TiScO [No. 129] / r²SCAN / unit cell volume: 79.50 Å³ / number of formula units Z: 2
RhSr8Si2O14 [No. 5] / r²SCAN / unit-cell volume: 727.0 Å³ / number of formula units Z: 2